crystal	symmetry	method	max. clamped EO coefficient rij [pm/V]	maximum clamped electro-optic figure of merit n³r [pm/V]	maximum clamped n³r/ε (ε along the applied field) [pm/V]
KLiZnTe2	No. 119	at 0 K, r2SCAN	2.70	37.2	3.37
LaTiNbO6	No. 33	at 0 K, r2SCAN	65.77	924.4	9.15